When magnesium indium selenide (MgIn₂Se₄) (P-42m) is calculated with PET-OMAD-S (machine-learned potential), the unit-cell volume is 194.7 Å³, the number of formula units Z is 1 and the volume per atom is 27.82 Å³. When MgBr₂·6H₂O (C2/m) is calculated with r²SCAN+rVV10, the unit-cell volume (Z = 2) is 445.2 Å³. We ran DFT (PBE) on Pb2ZrTiO6 (I4mm) and found that its unit-cell volume (20 atoms) is 281.1 Å³. We ran DFT-LDA on L21-TiNi₂Al and found that its unit-cell volume is 192.3 Å³ and its number of atoms in the cell is 16.